First-principles data

According to HSE06, Th3O4NF [P3m1] has a cell volume V (Z = 1) of 133.0 Å³ and a volume per atom of 14.78 Å³.
According to r2SCAN+U, Fe<sub>2</sub>F<sub>7</sub> [Imma, No. 74] has a cell volume V (Z = 4) of 492.5 Å³ and a volume per atom of 13.68 Å³.
At the MACE-MPA-0 (machine-learned potential) level, Rb3OsO4 [I4/mmm] shows a cell volume V of 328.9 Å³ and a number of formula units Z of 2.
At the r2SCAN level, Ag<sub>2</sub>PbO<sub>2</sub> [C2/c, No. 15] shows a cell volume V (20 atoms) of 353.6 Å³.
According to r2SCAN, ZrRh<sub>2</sub>Ag [P4/mmm, No. 123] has a cell volume V (4 atoms) of 63.83 Å³.
According to r2SCAN, Mn<sub>5</sub>Al [P-3m1, No. 164] has a cell volume V of 86.88 Å³, a number of formula units Z of 1 and a volume per atom of 14.48 Å³.
At the r2SCAN level, MgCuSn [F-43m, No. 216] shows a cell volume V of 235.6 Å³ and a number of formula units Z of 4.
At the LDA level, HfTi<sub>2</sub>In [P4/mmm, No. 123] shows a cell volume V (Z = 1) of 71.45 Å³.
According to r2SCAN, rutile MnF<sub>2</sub> [P4<sub>2</sub>/mnm, No. 136] has a cell volume V (Z = 2) of 78.03 Å³.
According to HSE06, NaCl-type GaAs has a cell volume V (Z = 4) of 151.3 Å³.
At the r2SCAN+rVV10 level, Tl<sub>2</sub>CePuS<sub>4</sub> [P2/m, No. 10] shows a cell volume V (8 atoms) of 220.2 Å³ and a volume per atom of 27.53 Å³.
At the PBEsol+D3(BJ) level, CdSiN<sub>2</sub> [R3m, No. 160] shows a cell volume V (hexagonal axes) of 141.9 Å³, a number of formula units Z of 3 and a volume per atom of 11.83 Å³.